DFT results

tetragonal Al₂SbBi (space group P4̄m2, No. 115) was studied in PET-OMat-S (machine-learned potential), where its unit cell volume equals 127.2 Å³ and its number of atoms in the cell equals 4.
Within DFT (PBEsol), BaSrLaRuO6 (space group R3) (remark: not the ground state) is found to have a unit-cell volume (hexagonal axes, 30 atoms) of 447.8 Å³ and a volume per atom of 14.93 Å³.